{"compound": "monoclinic BaS₃Sn₂", "space_group": "No. 11", "system": "calculated at 300 K", "method": "r2SCAN+rVV10", "phonon frequency below which 50% of the heat is carried for a grain size of 100 nm [cm⁻¹]": 29, "phonon frequency below which 90% of the heat is carried for a grain size of 100 nm [cm⁻¹]": 87}
{"compound": "orthorhombic Mn₂O₄Si", "space_group": "No. 62", "method": "r2SCAN+U", "largest local moment [Bohr magnetons]": 4.26, "magnetic polarization J [T]": 0.00, "energy gain of the FM state over the most stable alternative spin configuration [meV per magnetic atom]": -23, "experiment": "ordered moment 2.56 μB (tephroite, single crystal, for Mn, 20 K, M1 site, antiferromagnetic component, in applied magnetic field, polarized neutron diffraction)"}
{"compound": "orthorhombic BiNiSe", "space_group": "No. 31", "method": "hybrid DFT (HSE06)", "calculated bandgap [eV]": 0.00}
{"compound": "K5PdAgO2", "space_group": "P4/mmm", "method": "DFT (LDA)", "remark": "doubtful: it includes the strain energy of another functional's geometry", "formation enthalpy [eV/atom]": -0.72}
{"compound": "monoclinic C₁₄H₈Cl₂CuO₄", "space_group": "No. 14", "method": "r2SCAN+rVV10", "energy offset ΔE to the next same-spin valence band [eV]": 0.06}
{"compound": "tetragonal Ga₂LaPtRh", "space_group": "No. 129", "method": "DFT (r2SCAN)", "Pt 5d orbital occupancy per atom": 8.9, "E_F-referenced center of mass of the occupied Pt 5d partial DOS [eV]": -3.65, "Ga 4s orbital occupancy per atom": 1.2, "E_F-referenced center of mass of the occupied Ga 4s partial DOS [eV]": -6.90, "Ga 4p orbital occupancy per atom": 2.0, "E_F-referenced center of mass of the occupied Ga 4p partial DOS [eV]": -3.17}
{"compound": "anatase O₂Ti", "space_group": "No. 141", "system": "phosphorus replacing titanium (P_Ti), 1 out of 10", "method": "DFT (r2SCAN)", "unit-cell edge length a [angstrom]": 3.748, "unit-cell parameter c [angstrom]": 9.432, "⟨d_NN⟩ (dopant site, 6-fold coordination) [angstrom]": 1.722, "relative change in mean atomic volume [%]": -3.121}
{"compound": "CaAgSn", "space_group": "P-6m2", "method": "DFT (r2SCAN)", "partial DOS of Ca 3d states at E_F per eV and Ca atom": 0.18, "partial DOS of Ag 4d states at E_F per eV and Ag atom": 0.045, "partial DOS of Sn 5s states at E_F per eV and Sn atom": 0.010, "partial DOS of Sn 5p states at E_F per eV and Sn atom": 0.39}
{"compound": "orthorhombic ordered CuGa₀.₅Al₀.₅O₂", "space_group": "No. 51", "method": "DFT (r2SCAN)", "formation enthalpy [eV/atom]": -1.89}
{"compound": "hexagonal CuLaNiSi", "space_group": "No. 186", "system": "fixed SrNiCuSi cell", "method": "hybrid DFT (HSE06)", "density of states N(E) averaged over approximately E_F ± 0.2 eV [states/eV per atom]": 0.535}
{"compound": "tetragonal O₄SnTi", "space_group": "No. 109", "system": "nitrogen replacing oxygen (N_O), 8b position, fractional coordinates 0, 0.2, 0.24, optimal growth conditions for forming the defect", "method": "r2SCAN with HSE06 band edges", "formation energy with the Fermi level at midgap [eV]": 2.89}
{"compound": "rhombohedral Ba₃NiO₄", "space_group": "No. 148", "method": "hybrid DFT (HSE06)", "atomic volume [Å³/atom]": 18.4}